crystal	space group	method	result
ZnCd₃Te₄	R3m	Stillinger-Weber (force field)	cell volume V (hexagonal axes) 778.4 Å³; number of formula units Z 3; volume per atom 32.43 Å³
Ag₂Pd₇Sn₃	P3m1	DFT (PBEsol)	unit cell volume (12 atoms) 194.4 Å³; volume per atom 16.20 Å³
LiScS2	R-3m	DFT (PBE)	cell volume (hexagonal axes, Z = 3) 215.5 Å³
SrZn2O3	Pmn21	DFT (r2SCAN)	volume of the conventional unit cell 165.8 Å³; number of formula units Z 2
Lu2Se3	R-3c	DFT (PBEsol)	unit-cell volume (hexagonal axes, 30 atoms) 789.6 Å³
TbMnO₃ (terbium manganite)	Pnma	r2SCAN+U	cell volume (Z = 4) 228.8 Å³
Li₂AgAsSe₂S₂	Fmm2	DFT (PBEsol)	unit cell volume 697.8 Å³; number of formula units Z 4; volume per atom 21.81 Å³
HfCO4	P-1	r2SCAN+rVV10	volume of the unit cell (72 atoms) 895.7 Å³
NiSi2	Fm-3m	PET-MAD-S 1.6 (machine-learned potential)	unit cell volume 154.8 Å³; number of atoms in the cell 12; volume per atom 12.90 Å³
VAs₂O₅	C2/c	r2SCAN+U	cell volume (32 atoms) 459.2 Å³; volume per atom 14.35 Å³
CaHf₂Ir₂	Fmmm	DFT (PBEsol)	volume of the unit cell (Z = 4) 430.5 Å³
GaAl₃N₃P	Amm2	vdW-DF2	conventional cell volume 217.2 Å³; number of formula units Z 2
orthorhombic silver sulphate	-	DFT (r2SCAN)	cell volume V (56 atoms) 766.6 Å³
V₃Mo₃Sb₂	R32	DFT (r2SCAN)	cell volume V (hexagonal axes, 24 atoms) 373.3 Å³
CdHg3Zn2Se6	P3m1	PET-MAD-S 1.6 (machine-learned potential)	unit-cell volume (Z = 1) 326.0 Å³
Mg₂Si₂P₃As	C2	DFT (r2SCAN)	cell volume V 342.2 Å³; number of formula units Z 2